DFT results

Compound; Space group; Case; Theory; Remark; Result
La3Ge2Cl; C2/m; temperature: 300; Boltzmann equation in r²SCAN; "without scattering by electrons; metallic, and in good metals electrons carry most of the heat; the lattice part leaves out scattering by electrons, so may be too high"; "mean lattice thermal conductivity in r2SCAN at 300 K 3.87 W/(m K); lattice thermal conductivity in its worst direction at 300 K by the Boltzmann equation in r2SCAN 3.16 W/(m K); ratio of the best direction's lattice thermal conductivity to the worst's at 300 K by the Boltzmann equation in r2SCAN 1.40"
barium polonide; Fm-3m; temperature: 300; Boltzmann equation in r²SCAN; -; "mean lattice thermal conductivity in r2SCAN at 300 K 5.58 W/(m K); lattice thermal conductivity in its worst direction at 300 K by the Boltzmann equation in r2SCAN 5.58 W/(m K); ratio of the best direction's lattice thermal conductivity to the worst's at 300 K by the Boltzmann equation in r2SCAN 1.00; mean width of the phonons, as a share of their frequency, at 300 K by the Boltzmann equation in r2SCAN 1.10 %; share of the lattice thermal conductivity that is tunnelling between modes at 300 K by the Boltzmann equation in r2SCAN 1.00 %"
ZnGaGeN3; P21; temperature: 300; Boltzmann equation in r²SCAN; -; "mean lattice thermal conductivity in r2SCAN at 300 K 76.0 W/(m K); lattice thermal conductivity in its worst direction at 300 K by the Boltzmann equation in r2SCAN 73.12 W/(m K); ratio of the best direction's lattice thermal conductivity to the worst's at 300 K by the Boltzmann equation in r2SCAN 1.11; mean width of the phonons, as a share of their frequency, at 300 K by the Boltzmann equation in r2SCAN 0.52 %; share of the lattice thermal conductivity that is tunnelling between modes at 300 K by the Boltzmann equation in r2SCAN 0.45 %"
Cs2Nd2(SeO3)(TeO3)I4; Pm; temperature: 300; Boltzmann equation in r²SCAN; -; "mean lattice thermal conductivity in r2SCAN at 300 K 0.37 W/(m K); lattice thermal conductivity in its worst direction at 300 K by the Boltzmann equation in r2SCAN 0.22 W/(m K); ratio of the best direction's lattice thermal conductivity to the worst's at 300 K by the Boltzmann equation in r2SCAN 2.10; mean width of the phonons, as a share of their frequency, at 300 K by the Boltzmann equation in r2SCAN 7.00 %; share of the lattice thermal conductivity that is tunnelling between modes at 300 K by the Boltzmann equation in r2SCAN 34.00 %"